{"formula": "UPdGe", "sg": "Pnma", "case": "(101)-oriented surface, U2PdGe termination above PdGe", "xc": "DFT-r2SCAN", "directionally averaged tensile surface stress [N/m]": 1.1}